With DFT-r2SCAN, we obtain for Ca2ZrTiSi2O10 (P-1) (T = 300 K) a median mean free path of heat carriers of 6.8 nm, a median group velocity of heat-carrying phonons of 3.5 km s⁻¹ and a median lifetime of heat-carrying phonons of 2.1 ps.
Calculations on Cs2Ce2TeS3 (P3m1) with r²SCAN+rVV10 yield an average Bader volume of Cs of 38.2 Å^3, an average Bader volume of Ce of 21.5 Å^3, an average Bader volume of Te of 46.0 Å^3 and an average Bader volume of S of 34.8 Å^3.
With DFT-r2SCAN, we obtain for LiInMo2O8 (C2/c) a 46 component of the elastic stiffness tensor in Voigt notation of -5.2 GPa.
Calculations on ScCoSi (Pnma) with DFT-r2SCAN yield a bulk modulus B of 127 GPa.